Computed values

Compound & Symmetry & Functional & Average energy required to remove all H$_2$ [eV per molecule] & Theoretical gravimetric H$_2$ release capacity [%] \\
\hline
MgBeH4 & Pnma & r2SCAN & 0.54 & 10.80 \\